According to r²SCAN, 119Sn Mössbauer spectroscopy of BiLa4Sn2 in I-42d, tetragonal has an isomer shift (IS) at the Sn site relative to CaSnO3 or SnO2 of 1.90 mm/s, a quadrupolar splitting for Sn of -0.43 mm/s, an electric field gradient (EFG) Vzz at tin nuclei of 4.92 ×10²¹ V/m² and a ηQ(Sn) of 0.58.

According to r²SCAN, 119Sn Mössbauer spectroscopy of strontium stannate in P21/m, monoclinic has an isomer shift (IS) at the Sn site relative to CaSnO3 or SnO2 of 0.52 mm/s, a quadrupolar splitting for Sn of 2.01 mm/s, an electric field gradient (EFG) Vzz at tin nuclei of -24.3 ×10²¹ V/m² and a ηQ(Sn) of 0.01.

At the r²SCAN level, the 119Sn Mössbauer spectrum of Au4InSnBi2 in Imma shows an isomer shift (IS) at the Sn site relative to CaSnO3 or SnO2 of 2.29 mm/s, a quadrupolar splitting for Sn of 0.40 mm/s, an electric field gradient (EFG) Vzz at tin nuclei of -4.82 ×10²¹ V/m² and a ηQ(Sn) of 0.05.

At the r²SCAN level, 119Sn Mössbauer spectroscopy of CdCuO4Sn in Imma, orthorhombic shows an isomer shift (IS) at the Sn site relative to CaSnO3 or SnO2 of 0.23 mm/s, a quadrupolar splitting for Sn of 0.53 mm/s, an electric field gradient (EFG) Vzz at tin nuclei of -6.27 ×10²¹ V/m² and a ηQ(Sn) of 0.41.

At the r²SCAN level, 119Sn Mössbauer spectroscopy of PtSnV6 in Pm-3, cubic shows an isomer shift (IS) at the Sn site relative to CaSnO3 or SnO2 of 1.49 mm/s, a quadrupolar splitting for Sn of -0.08 mm/s, an electric field gradient (EFG) Vzz at tin nuclei of 0.98 ×10²¹ V/m² and a ηQ(Sn) of 0.00.

At the r²SCAN level, the 119Sn Mössbauer spectrum of Sr3Pt4Sn4 in I-43m shows an isomer shift (IS) at the Sn site relative to CaSnO3 or SnO2 of 1.76 mm/s, a quadrupolar splitting for Sn of 0.15 mm/s, an electric field gradient (EFG) Vzz at tin nuclei of -1.76 ×10²¹ V/m² and a ηQ(Sn) of 0.00.

According to r2SCAN+rVV10, 119Sn Mössbauer spectroscopy of KSnTe3Zn in P21/m, monoclinic has an isomer shift (IS) at the Sn site relative to CaSnO3 or SnO2 of 2.79 mm/s, a quadrupolar splitting for Sn of -0.17 mm/s, an electric field gradient (EFG) Vzz at tin nuclei of 1.92 ×10²¹ V/m² and a ηQ(Sn) of 0.76.

At the r2SCAN+rVV10 level, 119Sn Mössbauer spectroscopy of GeI6Sn2 in P-31m, trigonal shows an isomer shift (IS) at the Sn site relative to CaSnO3 or SnO2 of 4.05 mm/s, a quadrupolar splitting for Sn of -0.08 mm/s, an electric field gradient (EFG) Vzz at tin nuclei of 0.98 ×10²¹ V/m² and a ηQ(Sn) of 0.00.

At the r2SCAN+rVV10 level, the 119Sn Mössbauer spectrum of PtSn3S8 in R-3m shows an isomer shift (IS) at the Sn site relative to CaSnO3 or SnO2 of 1.19 mm/s, a quadrupolar splitting for Sn of -0.38 mm/s, an electric field gradient (EFG) Vzz at tin nuclei of 4.40 ×10²¹ V/m² and a ηQ(Sn) of 0.42.

At the r²SCAN level, 119Sn Mössbauer spectroscopy of In2Ni9Sn in P4/mmm, tetragonal shows an isomer shift (IS) at the Sn site relative to CaSnO3 or SnO2 of 1.40 mm/s, a quadrupolar splitting for Sn of 0.01 mm/s, an electric field gradient (EFG) Vzz at tin nuclei of -0.148 ×10²¹ V/m² and a ηQ(Sn) of 0.00.

At the r²SCAN level, the 119Sn Mössbauer spectrum of In14SnBi in P4/mmm shows an isomer shift (IS) at the Sn site relative to CaSnO3 or SnO2 of 2.84 mm/s, a quadrupolar splitting for Sn of -0.26 mm/s, an electric field gradient (EFG) Vzz at tin nuclei of 3.17 ×10²¹ V/m² and a ηQ(Sn) of 0.00.